DFT results

Task: estimate the PBEsol result for tetragonal Ag2 Be1 Ge1 S4 (No. 121) (constrained to the BeAg2SnS4 lattice).
Answer: wavenumber of the lowest-lying optical phonon at the Brillouin zone centre (negative if imaginary) 53.24 1/cm

Q: What does PBEsol give for CdSiN2 (I-42d)?
A: The wavenumber of the lowest-lying optical phonon at the Brillouin zone centre (negative if imaginary) is 124.5 1/cm, the average electronic part of the relative permittivity is 5.837, the n_∞ (orientational average) is 2.416 and the Δn (n_e − n_o) is -0.071.